First-principles data

[HSE06 with spin–orbit coupling] ordered Ba0.2Ca0.8Te (C2/m), electron transport: Seebeck coefficient at 600 K (doping 1e+18 per cm³) = -571 μV/K, Seebeck coefficient at 600 K (doping 1e+19 per cm³) = -374 μV/K, Seebeck coefficient at 600 K (doping 1e+20 per cm³) = -187 μV/K, Seebeck coefficient at 600 K (doping 1e+21 per cm³) = -50 μV/K
[r2SCAN+U] barium manganese hafnium oxide Ba3MnHf2O9 (P-3m1): volume = 14 Å³/atom
[HSE06 with r2SCAN's spin-orbit shift] vertical HfS2/MoSi2N4 heterostructure of monolayers: calculated lower sheet's gap = 2.40 eV, calculated upper sheet's gap = 2.01 eV
[DFT (r2SCAN)] Rb2Si4O9 (P-1): formation energy = -2.8 eV/atom [lab value: Rb2Si4O9 (phase not stated): formation enthalpy -1030 kcal/mol (298 K)]